Computed values

Within r²SCAN with HSE06 band edges, a Zn-on-S antisite (Zn(S)) in cubic ordered Mg0.25Zn0.75S (P-43m, #215) (remark: further charges may be stable) is found to have a PL FWHM (300 K, hole capture, initial charge +1) of 0.46 eV.

Within r²SCAN+DMFT on the frontier bands at 600 K, AlVO3 (P-1) (bands: r2scan, kelvin: 600) is found to have an instantaneous m_loc along one axis (DMFT, frontier bands) of 2 μ_B.

Within r²SCAN+rVV10, rhombohedral TlYS2 (R-3m, #166) is found to have a lattice thermal conductivity κa at room temperature from r2SCAN BTE calculations of 2.90 W/m-K, a lattice thermal conductivity along the b axis at room temperature (BTE, r2SCAN) of 2.90 W/m-K, a c-axis κ_lat at room temperature from first-principles Boltzmann transport (r²SCAN) of 1.54 W/m-K, a phonon mean free path at which the normalized cumulative κL reaches 0.5 (BTE with r2SCAN, T = 300 K) of 8.4 nm, an average LTC at room temperature excluding isotope scattering, from r2SCAN Boltzmann transport calculations of 2.46 W/m-K and a τ_4ph⁻¹/τ_tot⁻¹ for heat-carrying modes (r2SCAN-BTE, T = 300 K) of 24.5 %.

Within HSE, triclinic C24H26N4 (P-1, #2) is found to have a calculated Eg of 3.4 eV.